Pt2SeBr2 (I41/amd)
functional: r2SCAN+rVV10
unit cell volume (20 atoms): 665.4 Å³